{"compound": "Sr12Mn6O23", "space_group": "P-1", "method": "r2SCAN+U", "E_VBM − E_VBM(opposite spin) [eV]": 0.06, "width of the fully spin-polarized energy window above the CBM [eV]": 0.61}
{"compound": "YbZr2F11", "space_group": "Ibam", "method": "r2SCAN meta-GGA", "E_VBM − E_VBM(opposite spin) [eV]": 0.99, "width of the fully spin-polarized energy window above the CBM [eV]": 4.23}
{"compound": "Mn5V(PO4)6", "space_group": "P1", "method": "r2SCAN+U", "E_VBM − E_VBM(opposite spin) [eV]": 0.05, "width of the fully spin-polarized energy window above the CBM [eV]": 0.47}
{"compound": "NiSn(BO3)2", "space_group": "R-3", "method": "r2SCAN+U", "E_VBM − E_VBM(opposite spin) [eV]": 0.33, "width of the fully spin-polarized energy window above the CBM [eV]": 0.08}
{"compound": "Fe2P5O15", "space_group": "Pc", "method": "r2SCAN+U", "E_VBM − E_VBM(opposite spin) [eV]": 1.71, "width of the fully spin-polarized energy window above the CBM [eV]": 3.15}
{"compound": "TlInPaBr6", "space_group": "P-31c", "method": "r2SCAN+rVV10", "E_VBM − E_VBM(opposite spin) [eV]": 1.18, "width of the fully spin-polarized energy window above the CBM [eV]": 0.42}
{"compound": "Na2PaSb2Se6", "space_group": "C2/m", "method": "r2SCAN+rVV10", "E_VBM − E_VBM(opposite spin) [eV]": 1.00, "width of the fully spin-polarized energy window above the CBM [eV]": 0.01}
{"compound": "C8H7EuO9S", "space_group": "P-1", "method": "r2SCAN+rVV10", "E_VBM − E_VBM(opposite spin) [eV]": 0.09, "width of the fully spin-polarized energy window above the CBM [eV]": 3.16}